La5GeTe4 (I4/m) | r2SCAN+rVV10 | DOS at the Fermi level (SOC included): 0.53 per eV per atom
Ga7Sn6 (R-3m) | r²SCAN | DOS at the Fermi level (SOC included): 0.39 per eV per atom
TaNb2Sn (Ama2) | r²SCAN | DOS at the Fermi level (SOC included): 1.20 per eV per atom
Ba3Au4Bi2 (C2/m) | r2SCAN+rVV10 | DOS at the Fermi level (SOC included): 0.36 per eV per atom
RbGa2Bi2 (I4/mmm) | r2SCAN+rVV10 | DOS at the Fermi level (SOC included): 0.17 per eV per atom
CeAgSn (P6_3mc) | r²SCAN | DOS at the Fermi level (SOC included): 0.04 per eV per atom
Cu2Ag4Au5 (Pbam) | r²SCAN | DOS at the Fermi level (SOC included): 0.26 per eV per atom
LaIrAl (Pbcm) | r²SCAN | DOS at the Fermi level (SOC included): 0.45 per eV per atom | E_coh (SOC): 5.48 eV/atom
La2Rh4BiAs3 (P-4m2) | r²SCAN | DOS at the Fermi level (SOC included): 0.62 per eV per atom
TiTaB4 (P6/mmm) | r²SCAN | DOS at the Fermi level (SOC included): 0.23 per eV per atom | E_coh (SOC): 7.08 eV/atom
TaPt8Ga2 (C2/m) | r²SCAN | DOS at the Fermi level (SOC included): 0.67 per eV per atom
SrAu2ZnIn (I-4m2) | r²SCAN | DOS at the Fermi level (SOC included): 0.48 per eV per atom